Computed values

| Compound | Space group | Method | Remark | Result |
|---|---|---|---|---|
| hexagonal Ti-In-Bi compound Ti6InBi | P-6m2 | HISS | - | unit cell volume 143.0 Å³; number of atoms in the cell 8 |
| triclinic Hg4CdSeTe4 | P1 | PET-MAD-S 1.6 (machine-learned potential) | - | unit cell volume 342.2 Å³; number of formula units Z 1 |
| wurtzite CdS | P63mc | DFT-PBEsol | - | unit cell volume (4 atoms) 99.48 Å³; volume per atom 24.87 Å³ |
| rock-salt SnAs | - | DFT-r2SCAN | - | unit cell volume 190.0 Å³; number of atoms in the cell 8 |
| cubic vanadium manganese hydride (VMnH6) | F-43m | DFT-PBE | - | unit cell volume (Z = 4) 192.3 Å³ |
| triclinic MgGe2O5 | P-1 | SevenNet-0 (machine-learned potential) | - | unit cell volume (Z = 2) 168.7 Å³; volume per atom 10.54 Å³ |
| orthorhombic thallium vanadium oxide (Tl3VO4) | Imm2 | DFT (LDA) | - | unit cell volume (16 atoms) 287.3 Å³; volume per atom 17.96 Å³ |
| monoclinic ZnAg2GeTe3Se | Cm | r2SCAN+rVV10 | - | unit cell volume 457.0 Å³; number of atoms in the cell 16; volume per atom 28.56 Å³ |
| rhombohedral ordered Ba0.5Sr0.5TiO3 | R3m | SevenNet-l3i5 (machine-learned potential) | - | unit cell volume (hexagonal axes) 388.6 Å³; number of atoms in the cell 30 |
| tetragonal yttrium rhodium copper boride (YRh2CuB) | P4/mmm | DFT-r2SCAN | - | unit cell volume (Z = 1) 71.95 Å³ |
| trigonal Au-Ni-Pd-Sn compound AuNiPdSn | P3m1 | DFT-PBE | - | unit cell volume (Z = 1) 75.06 Å³; volume per atom 18.76 Å³ |
| tetragonal La-Cu-Ga-Al compound La2CuGaAl6 | P4mm | WC | - | unit cell volume (Z = 1) 196.9 Å³ |
| orthorhombic Mo-Al compound MoAl | Cmmm | DFT-PBEsol | - | unit cell volume (4 atoms) 59.78 Å³; volume per atom 14.95 Å³ |
| cubic scandium iridium arsenide (Sc4Ir7As6) | Im-3m | revTPSS | - | unit cell volume (34 atoms) 538.2 Å³ |
| cubic potassium silver gallium fluoride (K2AgGaF6) | Fm-3m | PET-OMat-S (machine-learned potential) | - | unit cell volume 653.5 Å³; number of formula units Z 4 |
| L12 Pt3In | Pm-3m | HISS | - | unit cell volume (Z = 1) 63.55 Å³ |
| NbNO | I41md | PET-MAD-S 1.6 (machine-learned potential) | - | unit cell volume (12 atoms) 156.8 Å³ |
| ThCr2Si2-type Co2LaP2 | I4/mmm | DFT-PBEsol | - | unit cell volume 153.7 Å³; number of atoms in the cell 10 |
| tetragonal MoGeSi | I4mm | PET-OMat-S (machine-learned potential) | - | unit cell volume 86.68 Å³; number of atoms in the cell 6 |
| hexagonal lithium scandium sulfide (LiScS2) | P-6m2 | DFT-PBEsol | doubtful | unit cell volume (4 atoms) 81.88 Å³; volume per atom 20.47 Å³ |
| NiC2N2Se2 | C2/m | r2SCAN+rVV10 | - | unit cell volume 241.7 Å³; number of formula units Z 2; volume per atom 17.26 Å³ |
| L12 MnNi3 | Pm-3m | DFT (LDA) | - | unit cell volume 41.77 Å³; number of atoms in the cell 4 |
| monoclinic Ni-Li compound Ni7Li3 | C2/m | PET-OMat-S (machine-learned potential) | - | unit cell volume 216.7 Å³; number of atoms in the cell 20 |
| Ba3BiAs | R3c | DFT-r2SCAN | - | unit cell volume (hexagonal axes, 30 atoms) 1430 Å³ |